Simulation summary

Compound & Space group & Functional & Result \\
\hline
lithium barium aluminum phosphide (LiBaAlP$_2$) & C2/m & DFT-r2SCAN & Ba 5p electron count per atom (filled states) 6.0; barycentre of the filled part of the Ba 5p band referenced to the valence band edge E$_v$ -13.33 eV; Al 3p electron count per atom (filled states) 1.9; P 3p electron count per atom (filled states) 4.5; barycentre of the filled part of the P 3p band referenced to the valence band edge E$_v$ -1.94 eV \\
Ga$_{0.4375}$Al$_{0.5625}$P/AlP heterojunction, coherently strained to (001)-oriented GaP & - & HSE06+SOC & conduction band offset ΔE$_c$ (positive if lower in the first layer) -0.269 eV; valence band offset ΔE$_v$ (positive if lower in the second layer) 0.262 eV; calculated band gap E$_g$ of the first layer 2.211 eV; calculated band gap E$_g$ of the second layer 2.204 eV \\
CaScPt$_2$Zn$_2$ intermetallic & P$\bar{3}$m1 & DFT-r2SCAN & unscreened free-electron (Drude) plasma energy 5.25 eV; minimum unscreened plasma energy over polarizations 3.83 eV; lowest bulk plasmon energy 11.72 eV; negative of the ratio of the real to the imaginary part of the permittivity at 633 nm 0.48; α$_s$ (opaque sample) 39 % \\
Na$_5$AsS$_4$Cl$_2$ & Amm2 & r2SCAN+rVV10 & energy separation ΔE to the next valence band 0.22 eV \\